When Y2W3Ge4 in Pnma is calculated with r2SCAN meta-GGA, the crystal density is 10.67 g/cc, the decomposition energy ΔEd (compound minus competing phases) is 87 meV atom⁻¹, the cohesive energy is 5.67 eV/atom and the density of states at the Fermi level is 0.31 per eV per atom.
We ran HSE06 hybrid DFT on Zn on Se's site in zinc-blende ZnSe in F-43m and found that its emission linewidth at room temperature for hole capture by the +1 charge state is 0.41 eV.